[HSE06 + spin-orbit coupling] Mg3HgO4 (Cmmm), electrons: Seebeck coefficient at 300 K (doping 1e+18 per cm³) = -327 μV/K, Seebeck coefficient at 300 K (doping 1e+19 per cm³) = -146 μV/K, Seebeck coefficient at 300 K (doping 1e+20 per cm³) = -40 μV/K
[r2SCAN + spin-orbit coupling] PtSnS4 (P2/m, #10), holes (remark: The undoped crystal's own electrons and holes change the coefficient by 10 μV/K or more up to 10¹⁸ per cm³ at 900 K, and the second set's often at heavier doping and lower temperature too. Those values hang on the gap, and on giving electrons and holes the same relaxation time. r2SCAN usually makes a gap too narrow. HSE06 gives these bands a gap of 1.82 eV): Seebeck coefficient at 300 K (doping 1e+18 per cm³) = 573 μV/K, Seebeck coefficient at 300 K (doping 1e+19 per cm³) = 375 μV/K, Seebeck coefficient at 300 K (doping 1e+20 per cm³) = 183 μV/K, Seebeck coefficient at 300 K (doping 1e+21 per cm³) = 59 μV/K
[r2SCAN + spin-orbit coupling] TaCoSi (Pnma, #62), free carriers (electrons) (remark: The undoped crystal's own electrons and holes change the coefficient by 10 μV/K or more up to 10²¹ per cm³ at 300 K, up to 10²¹ at 600 K and up to 10²¹ at 900 K, and the second set's often at heavier doping and lower temperature too. Those values, of which some even have their sign reversed, hang on the overlap, and on giving electrons and holes the same relaxation time. HSE06 gives these bands no gap): Seebeck coefficient at 300 K (doping 1e+18 per cm³) = 8 μV/K, Seebeck coefficient at 300 K (doping 1e+19 per cm³) = 8 μV/K, Seebeck coefficient at 300 K (doping 1e+20 per cm³) = 6 μV/K, Seebeck coefficient at 300 K (doping 1e+21 per cm³) = -16 μV/K
[r2SCAN + spin-orbit coupling] K5Te3 (I4/m, #87), free carriers (electrons) (remark: The undoped crystal's own electrons and holes change the coefficient by 10 μV/K or more up to 10¹⁸ per cm³ at 300 K, up to 10¹⁹ at 600 K and up to 10²⁰ at 900 K, and the second set's often at heavier doping and lower temperature too. Those values hang on the gap, and on giving electrons and holes the same relaxation time. r2SCAN usually makes a gap too narrow. HSE06 gives these bands a gap of 0.75 eV): Seebeck coefficient at 300 K (doping 1e+18 per cm³) = -530 μV/K, Seebeck coefficient at 300 K (doping 1e+19 per cm³) = -355 μV/K, Seebeck coefficient at 300 K (doping 1e+20 per cm³) = -147 μV/K
[HSE06 + spin-orbit coupling] silicon pyrophosphate (P2_1/c, #14), free carriers (electrons): Seebeck coefficient at 300 K (doping 1e+18 per cm³) = -402 μV/K, Seebeck coefficient at 300 K (doping 1e+19 per cm³) = -212 μV/K, Seebeck coefficient at 300 K (doping 1e+20 per cm³) = -68 μV/K
[r2SCAN + spin-orbit coupling] K2MgCl4 (I4/mmm, #139), free carriers (electrons): Seebeck coefficient at 300 K (doping 1e+18 per cm³) = -383 μV/K, Seebeck coefficient at 300 K (doping 1e+19 per cm³) = -194 μV/K, Seebeck coefficient at 300 K (doping 1e+20 per cm³) = -59 μV/K
[r2SCAN + spin-orbit coupling] Cu2BeSiS4 (I-42m, #121), free carriers (electrons): Seebeck coefficient at 300 K (doping 1e+18 per cm³) = -511 μV/K, Seebeck coefficient at 300 K (doping 1e+19 per cm³) = -318 μV/K, Seebeck coefficient at 300 K (doping 1e+20 per cm³) = -154 μV/K, Seebeck coefficient at 300 K (doping 1e+21 per cm³) = -83 μV/K
[HSE06 + spin-orbit coupling] Ag2AlBO4 (I-4), electrons: Seebeck coefficient at 300 K (doping 1e+18 per cm³) = -378 μV/K, Seebeck coefficient at 300 K (doping 1e+19 per cm³) = -190 μV/K, Seebeck coefficient at 300 K (doping 1e+20 per cm³) = -57 μV/K
[r2SCAN + spin-orbit coupling] PtBe5 (F-43m), electrons (remark: The undoped crystal's own electrons and holes change the coefficient by 10 μV/K or more up to 10¹⁹ per cm³ at 300 K, up to 10²⁰ at 600 K and up to 10²¹ at 900 K, and the second set's often at heavier doping and lower temperature too. Those values, of which some even have their sign reversed, hang on the gap, and on giving electrons and holes the same relaxation time. HSE06 gives these bands a gap of 0.31 eV): Seebeck coefficient at 300 K (doping 1e+18 per cm³) = 46 μV/K, Seebeck coefficient at 300 K (doping 1e+19 per cm³) = -156 μV/K, Seebeck coefficient at 300 K (doping 1e+20 per cm³) = -184 μV/K, Seebeck coefficient at 300 K (doping 1e+21 per cm³) = -78 μV/K
[r2SCAN + spin-orbit coupling] Se2S (P1, #1), free carriers (electrons): Seebeck coefficient at 300 K (doping 1e+18 per cm³) = -472 μV/K, Seebeck coefficient at 300 K (doping 1e+19 per cm³) = -281 μV/K, Seebeck coefficient at 300 K (doping 1e+20 per cm³) = -119 μV/K, Seebeck coefficient at 300 K (doping 1e+21 per cm³) = -28 μV/K
[HSE06 + spin-orbit coupling] suredaite (PbSnS3), free carriers (electrons): Seebeck coefficient at 300 K (doping 1e+18 per cm³) = -546 μV/K, Seebeck coefficient at 300 K (doping 1e+19 per cm³) = -350 μV/K, Seebeck coefficient at 300 K (doping 1e+20 per cm³) = -177 μV/K, Seebeck coefficient at 300 K (doping 1e+21 per cm³) = -54 μV/K
[HSE06 + spin-orbit coupling] Al2CTe (I-42d, #122), holes: Seebeck coefficient at 300 K (doping 1e+18 per cm³) = 545 μV/K, Seebeck coefficient at 300 K (doping 1e+19 per cm³) = 355 μV/K, Seebeck coefficient at 300 K (doping 1e+20 per cm³) = 201 μV/K, Seebeck coefficient at 300 K (doping 1e+21 per cm³) = 83 μV/K